Computed values

## La2 Ni1 Si3 (space group Fmmm, orthorhombic)
r²SCAN results
ρ × λ (worst axis): 24.8 ×10⁻¹⁶ Ω m²

## SrRhGa11 (space group C2/m)
r²SCAN results
ρ × λ (worst axis): 20.3 ×10⁻¹⁶ Ω m²